DFT results

CsIBr4 in C2/c by r²SCAN+rVV10 → dNN(I–Br) 2.69 Å, dNN(Cs–Br) 3.65 Å
RaHgF4 in C2/c by r2SCAN → dNN(Hg–F) 2.10 Å, dNN(Ra–F) 2.71 Å
V2Pd6Zn in Fmmm by r2SCAN → dNN(V–Pd) 2.59 Å, dNN(Pd–Zn) 2.63 Å
La2Au2Sn in Immm by r2SCAN → first-neighbor distance r(Au–Au) 2.81 Å, dNN(Au–Sn) 2.95 Å, dNN(La–Au) 3.21 Å
VCrGa in C2/m by r2SCAN → first-neighbor distance r(Cr–Cr) 2.49 Å, dNN(V–Cr) 2.52 Å, first-neighbor distance r(Ga–Ga) 2.59 Å
IrBrF2 in C2/m by r²SCAN+rVV10 → dNN(Ir–F) 2.03 Å, dNN(Ir–Br) 2.42 Å
kotulskite (palladium monotelluride) by r2SCAN → dNN(Pd–Te) 2.81 Å
Sr2ZnInO5 in Cmc2_1 by r2SCAN → dNN(Zn–O) 1.93 Å, dNN(In–O) 2.16 Å, dNN(Sr–O) 2.45 Å
BaCoTaO5 in C2/c by r²SCAN+U → dNN(Co–O) 1.87 Å, dNN(Ta–O) 1.96 Å, dNN(Ba–O) 2.63 Å
Mg2PtAg in P4/mmm by r2SCAN → dNN(Mg–Pt) 2.72 Å, dNN(Mg–Ag) 2.89 Å
ordered Hg0.8Cd0.2Se in P3m1 by r²SCAN+rVV10 → dNN(Cd–Se) 2.64 Å, dNN(Hg–Se) 2.66 Å
Cs2SeBr4Cl2 in I4/mmm by r²SCAN+rVV10 → dNN(Se–Cl) 2.43 Å, dNN(Se–Br) 2.59 Å, dNN(Cs–Cl) 3.71 Å
La3RuSb in Pnma by r²SCAN+rVV10 → dNN(La–Ru) 2.46 Å, dNN(La–Sb) 3.37 Å
PuBr2Cl2 in Cmmm by r²SCAN+rVV10 → dNN(Pu–Cl) 2.50 Å, dNN(Pu–Br) 2.83 Å
VHI4 in C2/c by r²SCAN+U+rVV10 → dNN(H–I) 1.92 Å, dNN(V–I) 2.74 Å
Li4GaRhO6 in C2 by r2SCAN → dNN(Rh–O) 1.95 Å, dNN(Ga–O) 1.98 Å, dNN(Li–O) 2.04 Å
PbSn2GeBr8 in P2/m by r²SCAN+rVV10 → dNN(Ge–Br) 2.80 Å, dNN(Sn–Br) 2.95 Å, dNN(Pb–Br) 3.01 Å
MgPd3Ag in C2/c by r2SCAN → dNN(Mg–Pd) 2.75 Å, dNN(Pd–Ag) 2.76 Å
CsFeCl3·2H2O in Pcca by r²SCAN+U → dNN(O–H) 0.98 Å, dNN(Fe–O) 2.14 Å, dNN(H–Cl) 2.18 Å, dNN(Fe–Cl) 2.49 Å, dNN(Cs–Cl) 3.49 Å
FrLiCdTe2 in I-4m2 by r²SCAN+rVV10 → dNN(Cd–Te) 2.86 Å, dNN(Li–Te) 2.86 Å, dNN(Fr–Te) 4.00 Å
AgPdO3 in Cmmm by r2SCAN → dNN(Pd–O) 2.01 Å, dNN(Ag–O) 2.03 Å
Pt2ZnAl3 in Pmc21 by r2SCAN → dNN(Pt–Al) 2.50 Å, dNN(Zn–Al) 2.66 Å
TaRhTe4 in Pmn2_1 by r²SCAN+rVV10 → dNN(Rh–Te) 2.64 Å, dNN(Ta–Te) 2.64 Å
Sr3Al2N4 in Pnna by r2SCAN → dNN(Al–N) 1.89 Å, dNN(Sr–N) 2.50 Å